We ran DFT (r2SCAN) on Na3TaSe4 (space group I-42m) and found that its unit cell volume (Z = 2) is 513.4 Å³.
When InGa6As5Sb2 (space group Imm2) is calculated with DFT (r2SCAN), the cell volume V is 705.8 Å³ and the number of formula units Z is 2.
When LaPd4Pt2Sb (space group P-4m2) is calculated with PET-MAD-S 1.6 (machine-learned potential), the unit-cell volume (8 atoms) is 140.5 Å³ and the volume per atom is 17.57 Å³.
When Ti6In2O (space group P4/mmm) is calculated with DFT-LDA, the unit-cell volume (9 atoms) is 136.5 Å³.
When La3Ni2Si4 (space group C2/m) is calculated with DFT (r2SCAN), the unit cell volume is 365.8 Å³ and the number of formula units Z is 2.
When LaNi3Ag2 (space group Cmmm) is calculated with SG4, the volume of the unit cell is 195.6 Å³ and the number of formula units Z is 2.
When CuBiSe2 (space group R3m) is calculated with PBE0, the volume of the conventional unit cell (hexagonal axes) is 356.4 Å³ and the number of formula units Z is 3.
When CaNiSi2 (space group P63/mmc) is calculated with PET-OMAD-S (machine-learned potential), the unit cell volume (Z = 2) is 135.4 Å³.
We ran revPBE on Ba9SrTi10O30 (space group P4) and found that its unit cell volume is 689.5 Å³ and its number of formula units Z is 1.
We ran r2SCAN+rVV10 on CsPaS3 (space group P63/mmc) and found that its conventional cell volume (20 atoms) is 634.8 Å³.
When ordered Hf0.25Ti0.75O2 (space group Cmmm) is calculated with DFT (PBE), the cell volume is 267.7 Å³ and the number of atoms in the cell is 24.
We ran DFT (r2SCAN) on K3PtO4 (space group P2/c) and found that its unit cell volume is 247.7 Å³ and its number of atoms in the cell is 16.
When CaSnS2 (space group P4/mmm) is calculated with SevenNet-l3i5 (machine-learned potential), the unit cell volume is 96.47 Å³ and the number of formula units Z is 1.
When RbVBr3 (space group P63/mmc) is calculated with DFT (PBEsol), the cell volume is 294.6 Å³, the number of atoms in the cell is 10 and the volume per atom is 29.46 Å³.
We ran MACE-MPA-0 (machine-learned potential) on Na2ZnSiSe4 (space group I-42m) and found that its unit cell volume is 379.9 Å³ and its number of atoms in the cell is 16.
We ran DFT (r2SCAN) on LiRh2Si2 (space group P4/mbm) and found that its unit cell volume (10 atoms) is 133.7 Å³ and its volume per atom is 13.37 Å³.
We ran DFT (r2SCAN) on Y2Rh2Al (space group C2/c) and found that its cell volume (Z = 4) is 403.2 Å³ and its volume per atom is 20.16 Å³.
We ran r2SCAN+U+rVV10 on K3Fe8F24 (space group C2) and found that its cell volume is 1098 Å³ and its number of atoms in the cell is 70.
We ran rev-vdW-DF2 on Ti3N (space group P6322) and found that its volume of the conventional unit cell is 109.4 Å³ and its number of atoms in the cell is 8.
We ran DFT (r2SCAN) on YCCl (space group C2/m) and found that its volume of the unit cell is 246.1 Å³ and its number of atoms in the cell is 12.
When LaGa3O6 (space group Pbca) is calculated with DFT (r2SCAN), the conventional cell volume is 978.4 Å³ and the number of atoms in the cell is 80.
We ran PET-OMat-S (machine-learned potential) on Pd3Co (space group P63/mmc) and found that its cell volume (Z = 2) is 115.4 Å³.
We ran DFT-LDA on PbSnBr6 (space group R3) and found that its unit-cell volume (hexagonal axes, Z = 3) is 743.8 Å³.
We ran r2SCAN+U on La5Bi3O12 (space group P212121) and found that its cell volume (Z = 4) is 1432 Å³ and its volume per atom is 17.90 Å³.